Calculated properties

Formula	Symmetry	Method	DOS within ~0.4 eV of EF [states/eV per atom]	Near-EF spin polarization [%]	Largest local magnetic moment (spin contribution) [μ_B]
CoFe2YC	P4/mmm	HSE06	0.354	-80.35	2.766